DFT results

Compound; Symmetry; Functional; Result; experiment
monoclinic CsAs3O8; #15; r2SCAN; "shear modulus 29.7 GPa; elastic modulus 77.6 GPa; Poisson's ratio 0.31; D_calc 4.56 g/cm³; bulk modulus under hydrostatic loading 65.5 GPa; universal anisotropic index 1.1"; -
triclinic Rb7SmFe6O34P8; #2; r²SCAN+U; "shear modulus 25.0 GPa; elastic modulus 64.6 GPa; Poisson's ratio 0.29; D_calc 3.75 g/cm³; bulk modulus under hydrostatic loading 50.6 GPa; universal anisotropic index 1.1"; -
hexagonal barium cerium nitride (BaCeN2); #194; r2SCAN; "shear modulus 45 GPa; elastic modulus 119 GPa"; -
orthorhombic MnSHBr; #31; r²SCAN+rVV10; "shear modulus 21 GPa; elastic modulus 54 GPa"; -
orthorhombic Ta-Nb-In-Sn compound TaNb5InSn; #25; r2SCAN; "shear modulus 31 GPa; elastic modulus 87 GPa"; -
tetragonal Mn-Pd-Zn-Al compound Mn2Pd2ZnAl; #123; r2SCAN; "shear modulus 50 GPa; elastic modulus 133 GPa"; -
BaSr2Au6; P6/mmm; r2SCAN; "shear modulus 17.8 GPa; elastic modulus 48.3 GPa; Poisson's ratio 0.35; D_calc 10.4 g/cm³; bulk modulus under hydrostatic loading 47.9 GPa; universal anisotropic index 0.82"; -
tetragonal calcium hafnium vanadium oxide (CaHfV2O8); #82; r2SCAN; "shear modulus 60 GPa; elastic modulus 159 GPa"; -
CuInS2; Pna21; r2SCAN; "shear modulus 27.1 GPa; elastic modulus 72.4 GPa; Poisson's ratio 0.33; D_calc 4.74 g/cm³; bulk modulus under hydrostatic loading 72.7 GPa; universal anisotropic index 0.28"; "CuInS2 (chalcopyrite, I-42d): bulk modulus 71.1 GPa; CuInS2 (roquesite, chalcopyrite type, I-42d): density 4.74 g/cm³ (from X-ray cell)"
monoclinic W2BaTeO9; #4; r2SCAN; "shear modulus 35.3 GPa; elastic modulus 89.5 GPa; Poisson's ratio 0.27; D_calc 7.02 g/cm³; bulk modulus under hydrostatic loading 61.8 GPa; universal anisotropic index 0.20"; -
monoclinic titanium fluoride (TiF4); #15; r²SCAN+rVV10; "shear modulus 12.4 GPa; elastic modulus 30.8 GPa; Poisson's ratio 0.24; D_calc 3.20 g/cm³; bulk modulus under hydrostatic loading 18.5 GPa; universal anisotropic index 2.0"; TiF4 (Pnma): density 2.798 g/cm³ (293.7 K)
cubic Ca-La compound CaLa31; #221; r2SCAN; "shear modulus 15 GPa; elastic modulus 36 GPa"; -
orthorhombic hafnium cobalt phosphide (HfCoP); #62; r2SCAN; "shear modulus 131 GPa; elastic modulus 329 GPa; Poisson's ratio 0.25; D_calc 11.1 g/cm³; bulk modulus under hydrostatic loading 220 GPa; universal anisotropic index 0.11"; -
orthorhombic La-Ga-Sn compound La2Ga2Sn; #63; r2SCAN; "shear modulus 41.9 GPa; elastic modulus 103 GPa; Poisson's ratio 0.23; D_calc 6.56 g/cm³; bulk modulus under hydrostatic loading 63.5 GPa; universal anisotropic index 0.34"; -
Nd10S19; P42/n; r2SCAN; "shear modulus 44.9 GPa; elastic modulus 114 GPa; Poisson's ratio 0.27; D_calc 5.22 g/cm³; bulk modulus under hydrostatic loading 82.2 GPa; universal anisotropic index 0.13"; -
Pt6GaBi; P4/mmm; r2SCAN; "shear modulus 41.5 GPa; elastic modulus 117 GPa; Poisson's ratio 0.40; D_calc 18.5 g/cm³; bulk modulus under hydrostatic loading 203 GPa; universal anisotropic index 0.38"; -